DFT results

crystal & symmetry & system & theory & remark & result \\
\hline
ZnBe3Se4 & Pm, monoclinic & - & r2SCAN+rVV10 & - & atomic volume 18.4 A^3/atom \\
Au5In4Ga & P1 & - & DFT-r2SCAN & - & nearest-neighbour bond length d(Au–Ga) 2.61 Å; nearest-neighbour bond length d(Au–In) 2.76 Å \\
SnGeO3 & P2_1/c, monoclinic & sheet, number of layers: 1 & DFT-r2SCAN & - & surface ionization potential 6.13 eV \\
Al4AsSb3 & P3m1, trigonal & - & PBE0 & - & theoretical bandgap energy 1.56 eV \\
monoclinic XeF4(10-2) with a cubic Fe(110) overlayer & - & - & r2SCAN+rVV10 & - & shortest distance across the interface 1.93 Å; dipole-induced potential shift at the interface -3.34 eV \\
Ba2V3O9 & P2_1, monoclinic & - & r2SCAN+U & - & spontaneous polarization 7.9 μC/cm2; switching energy barrier ΔE (upper limit) 6.9 meV/atom \\
Nb2Ru3Ga & Cmmm, orthorhombic & - & DFT-r2SCAN & - & density of states at the Fermi energy 0.63 per eV per atom \\
Tl3LaNd2Te6 & C2/m & - & r2SCAN+rVV10 & - & electron effective mass 0.64 m₀ \\
Ba2AgAu & Pmc2_1, orthorhombic & - & DFT-r2SCAN & - & Im ε_inter at ħω = 0.5 eV 49; Im ε_inter at ħω = 0.75 eV 37; Im ε_inter at ħω = 1 eV 32; Im ε_inter at ħω = 1.25 eV 22; Im ε_inter at ħω = 1.5 eV 13; Im ε_inter at ħω = 2 eV 9.4 \\
HfSiO4 & I4_1/amd, tetragonal & vacancy-titanium pair (VSi–TiHf) & DFT-HSE06 & the host may rearrange around Ti_Hf–v_Si(+1); a lower state of Ti_Hf–v_Si(+1) may be missing; Ti_Hf–v_Si can rearrange into a lower defect; shallow levels aren't counted & q_max (most positive stable charge) 1 e \\
LiSr2CuO4 & P4/mmm, tetragonal & at the lattice parameters of LiSr2AgO4 & vdW-DF2 & - & shear modulus (VRH average) 24.69 GPa; E_Hill 66.01 GPa; stiffness matrix element C11 180.1 GPa; stiffness matrix element C12 11.58 GPa; stiffness matrix element C13 19.40 GPa; stiffness matrix element C33 147.2 GPa \\
Ca3BiMn4O12 & Pm, monoclinic & - & r2SCAN+U & - & net spin moment 0.65 μB per atom \\
Y3Sc2AlN6(010) surface & C2/m, monoclinic & t_film = 14.7 Å & HISS & - & surface ionization potential 3.41 eV \\
Sb2SiS5 & P2_1, monoclinic & - & r2SCAN+rVV10 & - & net spin moment 0.00 μB per atom \\
AgRbK2OI2 & I4mm, tetragonal & - & DFT-HSE06 & - & theoretical bandgap energy 3.07 eV \\
KMnThS3 & Cmcm, orthorhombic & - & r2SCAN+rVV10 & - & Mn-site μ_spin magnitude (incl. SOC) 3.65 μB; total spin magnetization with SOC 4.00 μB per formula unit \\
orthorhombic SrCaGe(100) with a cubic TbHg(100) overlayer & - & - & r2SCAN+rVV10 & this method failed a lab check: work of separation & work of separation W_sep 1.12 J m-2 \\
SrNp2F11 & Ibam & - & DFT-r2SCAN & - & formation energy -3.88 eV per atom \\
ScHfNiIr & F-43m, cubic & - & DFT-r2SCAN & - & Drude plasma frequency 3.68 eV; √⟨v_F²⟩ 3.49 ×10⁵ m/s; λ × ρ_0 13.8 ×10⁻¹⁶ Ω m² \\
Ta4Nb2W3 & P-3m1 & - & DFT-r2SCAN & - & average interband dielectric loss factor ε″ over the 800–2500 nm band 21 \\
YRhH6 & R-3m, rhombohedral & - & DFT-r2SCAN & - & m* of holes parallel to the (001) plane 0.34 m₀; effective hole mass along the crystallographic c axis 0.24 m₀ \\
ScPt8 & I4/mmm, tetragonal & - & DFT-r2SCAN & - & modulus of rigidity (G) 88 GPa; Young's modulus E 236 GPa \\
Ti3Mn2Hg & P4/mmm, tetragonal & - & DFT-r2SCAN & - & atomic volume 16.1 A^3/atom \\
Sc2Mn4Co3C3 & C2/c & - & DFT-r2SCAN & - & average net Bader charge per Sc atom 1.64 e; average net Bader charge per Mn atom 0.71 e; average net Bader charge per Co atom -0.57 e; average net Bader charge per C atom -1.48 e \\
hexagonal ZnSe & - & zinc antisite on the selenium site (ZnSe) & r2SCAN with HSE06 band edges & - & charge-state transition level (2+/+) referenced to the VBM 1.25 eV; charge-state transition level (2+/+) under the CBM 1.21 eV; charge-state transition level (+/0) referenced to the VBM 1.46 eV; charge-state transition level (+/0) under the CBM 0.99 eV; charge-state transition level (0/−) referenced to the VBM 2.03 eV; charge-state transition level (0/−) under the CBM 0.43 eV \\
SrOs4Sb12 & Im-3 & - & DFT-r2SCAN & - & density of states at the Fermi energy 0.87 per eV per atom \\
La3Y7 & C2/m, monoclinic & - & DFT-r2SCAN & - & net spin moment 0.00 μB per atom \\
Ca4Pu3RuN8 & R-3m, rhombohedral & - & DFT-r2SCAN & - & Drude plasma frequency 0.64 eV; √⟨v_F²⟩ 1.05 ×10⁵ m/s; λ × ρ_0 140 ×10⁻¹⁶ Ω m²; ħω_p,min 0.31 eV; maximum Drude plasma frequency 0.76 eV; product of resistivity and electron mean free path along the most favourable axis 104 ×10⁻¹⁶ Ω m² \\
MgNpBr6 & C2/m, monoclinic & - & r2SCAN+rVV10 shifted to the HSE06 gap & - & refractive index along the b axis at 589 nm 1.96; n(589 nm) at 52° from c 2.03; RI at 589 nm (vibration direction 34° from a) 2.06 \\
RbTlGeSeS2 & C2/m, monoclinic & - & r2SCAN+rVV10 & - & electric field gradient (EFG) V_zz at rubidium nuclei 2.77 ×10²¹ V/m²; EFG asymmetry parameter η at the Rb site 0.41; modulus of the rubidium nuclear quadrupole coupling e²Qq/h 8.93 MHz; highest pure quadrupole resonance frequency of rubidium 4.59 MHz; electric field gradient (EFG) V_zz at thallium nuclei -7.48 ×10²¹ V/m²; EFG asymmetry parameter η at the Tl site 0.46 \\
Sr2ZrSe4 & Pnma & - & DFT-r2SCAN & - & atomic volume 28.4 A^3/atom \\
AgLaZnIn2 & I-4m2, tetragonal & - & DFT-PBEsol & - & lowest optical-branch frequency at the BZ center (negative for an imaginary mode) -27.57 cm^-1 \\